| compound | space group | theory | remark | result |
|---|---|---|---|---|
| Al3Ga2InP6 | Cm | PET-OMat-S (machine-learned potential) | - | unit cell volume (Z = 2) 521.5 Å³; volume per atom 21.73 Å³ |
| Au3Hf | R-3m | r2SCAN+D3(BJ) | - | unit cell volume (hexagonal axes) 218.3 Å³; number of atoms in the cell 12 |
| La2PbSe4 | I-42d | HSE06 | - | cell volume (Z = 4) 759.4 Å³ |
| IrZn | Pm-3m | r2SCAN | - | cell volume V (Z = 1) 27.06 Å³ |
| BiPS4 | Ibca | RPBE | it relaxed far from the starting structure | unit-cell volume 2998 Å³; number of atoms in the cell 96; volume per atom 31.23 Å³ |
| InLa2Sc | I4/mmm | r2SCAN | - | volume of the unit cell 236.2 Å³; number of formula units Z 2 |
| CeH2O6P2 | P-3m1 | r2SCAN+rVV10 | - | unit cell volume 148.4 Å³; number of atoms in the cell 11 |
| Cu2Sb | P4/nmm | PBE | - | unit cell volume (6 atoms) 99.90 Å³ |
| ZnInIO6 | P-31c | r2SCAN+rVV10 | - | cell volume V 206.8 Å³; number of atoms in the cell 18 |
| AuMg3Zn2 | P4/mmm | r2SCAN | - | cell volume V (6 atoms) 104.4 Å³ |
| Ge3Ti5 | P63/mcm | vdW-DF3-opt2 | - | volume of the conventional unit cell 254.1 Å³; number of formula units Z 2 |
| Al3Cu2 | P-3m1 | EAM (force field) | - | unit cell volume (5 atoms) 68.63 Å³ |
| BiNaO4Ti | Pbcm | r2SCAN+rVV10 | - | unit cell volume 375.8 Å³; number of formula units Z 4; volume per atom 13.42 Å³ |
| AgCo7 | P-6m2 | EAM (force field) | - | cell volume V (Z = 1) 95.86 Å³; volume per atom 11.98 Å³ |
| LaN2 | Fm-3m | r2SCAN-L | - | cell volume (Z = 4) 199.0 Å³; volume per atom 16.58 Å³ |
| Cd2TeSe | R3m | r2SCAN+rVV10 | - | conventional cell volume (hexagonal axes, 12 atoms) 376.9 Å³ |
| BTa2Zn | P63/mmc | r2SCAN | - | unit-cell volume (8 atoms) 119.7 Å³ |
| Be4Ga2Ge3N10Si | C2 | r2SCANh | - | unit-cell volume 375.2 Å³; number of formula units Z 2; volume per atom 9.380 Å³ |
| TlMn3S5 | P-1 | r2SCAN | - | unit cell volume 359.8 Å³; number of formula units Z 2 |
| CdS3Se3Zn5 | P3m1 | PBEsol+D3 | - | unit-cell volume (12 atoms) 258.3 Å³ |
| AgO6Ti2Y | Pmn21 | PBEsol | - | unit cell volume 221.3 Å³; number of atoms in the cell 20 |
| Co7Pb | I4/mmm | PBEsol | - | cell volume V (Z = 2) 188.3 Å³; volume per atom 11.77 Å³ |
| KLaTe2 | R-3m | r2SCAN | - | cell volume (hexagonal axes, Z = 3) 471.5 Å³ |
| Co6Hf7 | R-3m | MACE-MPA-0 (machine-learned potential) | - | unit-cell volume (hexagonal axes) 621.3 Å³; number of atoms in the cell 39 |
| AsLiO4Pd2 | P4/nmm | SevenNet-0 (machine-learned potential) | - | volume of the unit cell 207.9 Å³; number of atoms in the cell 16 |
| orthorhombic Sb2Se3 | Pnma | PBEsol | - | volume of the unit cell 532.6 Å³; number of atoms in the cell 20 |
| Ga3In3O12Sc2 | R3 | MACE-MPA-0 (machine-learned potential) | - | cell volume V (hexagonal axes) 700.1 Å³; number of formula units Z 3 |
| C14H4I6N4 | P-1 | r2SCAN+D3(BJ) | - | unit cell volume 522.9 Å³; number of formula units Z 1; volume per atom 18.68 Å³ |
| Nb5Pt3 | Cmmm | r2SCAN | - | volume of the conventional unit cell (16 atoms) 269.0 Å³ |
| Heusler Pd2TiSn | Fm-3m | r2SCAN | - | unit-cell volume (Z = 4) 264.8 Å³ |
| B-O5V2 | C2/c | r2SCAN | - | volume of the unit cell (28 atoms) 285.6 Å³ |
| TiMoCo4 | F-43m | PET-OMat-S (machine-learned potential) | - | volume of the conventional unit cell (24 atoms) 289.5 Å³ |